As measured, unstrained BeO (P63mc) has a thermal conductivity of 270 W/(m K) (substrate ceramic) and a thermal conductivity of 272 W/(m K) (ceramic, 300 K, 2% porosity). As measured, unstrained BeO (bromellite, P63mc) has a thermal conductivity of 370 W/(m K) (in the basal plane).
Q: What does PET-OMAD-S (machine-learned potential) give for wurtzite BeO (-0.75% strain applied along the [0001] axis)?
A: The directionally averaged lattice thermal conductivity κL at 300 K is 337.6 W/mK, the phonon thermal conductivity perpendicular to the c-axis at 300 K is 336.2 W/mK, the lattice thermal conductivity κL along c at 300 K is 340.2 W/mK and the average lattice thermal conductivity of the isotopically pure crystal at 300 K is 344.2 W/mK.

Q: What does r2SCAN give for AuGeSiP3 (space group Cm) (remark: doubtful; metallic, and in good metals electrons carry most of the heat; the lattice part leaves out scattering by electrons, so may be too high)?
A: The directionally averaged lattice thermal conductivity κL at 300 K is 6.589 W/mK and the average lattice thermal conductivity of the isotopically pure crystal at 300 K is 6.715 W/mK.